Crystal; Space group; Theory; Remark; Result
Hf₂Ti₃N₅; I4/mmm, No. 139; PBEsol; -; "volume of the conventional unit cell 205.2 Å³; number of formula units Z 2"
MgZn₃S₂Te₂; C2, No. 5; r²SCAN; -; "volume of the conventional unit cell 394.5 Å³; number of formula units Z 2"
Be₂Cd₂STe₃; P-4m2, No. 115; MACE-MPA-0 (machine-learned potential); -; "volume of the conventional unit cell 211.0 Å³; number of formula units Z 1"
GaAlAs2; Pmc21; PBE+D3; -; "volume of the conventional unit cell 185.6 Å³; number of formula units Z 2"
Ba2Ca2As2O; I4/mmm; r²SCAN; -; volume of the conventional unit cell (Z = 2) 378.4 Å³
CoIrPt₈; P4/m, No. 83; HSE06; doubtful; volume of the conventional unit cell (10 atoms) 148.5 Å³
Ti₂Ni; Fd-3m, No. 227; PET-MAD-S 1.6 (machine-learned potential); -; volume of the conventional unit cell (Z = 32) 1422 Å³
ZnCdTeSe; P4/mmm, No. 123; PBEsol; -; "volume of the conventional unit cell 90.28 Å³; number of formula units Z 1"
KTlLa₄O₄Te₃; C2/m, No. 12; r²SCAN; -; volume of the conventional unit cell (Z = 4) 1315 Å³
PtInAl; Cmce, No. 64; r²SCAN; -; "volume of the conventional unit cell 456.5 Å³; number of formula units Z 8; volume per atom 19.02 Å³"
Na₄Al₄As₃P; P1, No. 1; PBEsol; -; "volume of the conventional unit cell 272.5 Å³; number of formula units Z 1; volume per atom 22.71 Å³"
Ga₄BP₅; R3m, No. 160; r²SCAN; -; volume of the conventional unit cell (hexagonal axes, Z = 3) 556.4 Å³
Sc₂Cr₃S₁₂; P321, No. 150; r²SCAN; -; "volume of the conventional unit cell (34 atoms) 711.3 Å³; volume per atom 20.92 Å³"
CdAlBiTe; Cm, No. 8; SevenNet-l3i5 (machine-learned potential); -; volume of the conventional unit cell (8 atoms) 279.5 Å³
Pb₆C₅Ge; P3m1, No. 156; rev-vdW-DF2; -; "volume of the conventional unit cell (12 atoms) 250.7 Å³; volume per atom 20.89 Å³"
MnFe₇Pd₆Ni₂; C2, No. 5; PBEsol; -; volume of the conventional unit cell (Z = 2) 406.9 Å³
Heusler Pd₂TiSn; -; PBE; -; "volume of the conventional unit cell 270.7 Å³; number of formula units Z 4"
Cd₅SnSe₄Te₂; Pmm2, No. 25; PET-OMAD-S (machine-learned potential); -; volume of the conventional unit cell (Z = 1) 298.1 Å³
Nb₂MnFe₂Al; Cmcm, No. 63; PBEsol; -; volume of the conventional unit cell (24 atoms) 319.3 Å³
GeSi₂O₆; C2, No. 5; PBE; -; "volume of the conventional unit cell 245.9 Å³; number of formula units Z 2"
Mg₂Sc₂Zr; I4/mmm, No. 139; r2SCAN+SOC; -; "volume of the conventional unit cell 235.0 Å³; number of formula units Z 2"
TiPtRu₂; P2₁/m, No. 11; r²SCAN; -; "volume of the conventional unit cell 115.0 Å³; number of formula units Z 2"
CdS; P6222; r²SCAN; -; "volume of the conventional unit cell (6 atoms) 135.1 Å³; volume per atom 22.52 Å³"
Sc2AlSi2; P4/mbm; LDA; -; "volume of the conventional unit cell 165.5 Å³; number of atoms in the cell 10; volume per atom 16.55 Å³"